Computed values

| Crystal | Space group | Theory | Result |
|---|---|---|---|
| ScZr₃N₅ | P-1, triclinic | r2SCAN meta-GGA | volume of the conventional unit cell (Z = 2) 236.5 Å³ |
| zirconium diphosphide | P6/mmm, hexagonal | DFT-LDA | volume of the conventional unit cell 47.20 Å³; number of formula units Z 1; volume per atom 15.73 Å³ |
| MgSn2Br6 | C2/m | r²SCAN+rVV10 | volume of the conventional unit cell 529.6 Å³; number of atoms in the cell 18 |
| gamma-lithium phosphate | - | DFT (PBEsol) | volume of the conventional unit cell (Z = 4) 314.4 Å³ |